{"compound": "graphite (C)", "space_group": "P63/mmc, No. 194", "system": "two-dimensional (2D) nanosheet, 3 layers", "method": "rev-vdW-DF2", "energy of cleavage [J m-2]": 0.4}
{"compound": "Sr2FeUO6", "space_group": "P21/c, No. 14", "method": "r²SCAN+U", "ρ [g cm⁻³]": 6.68}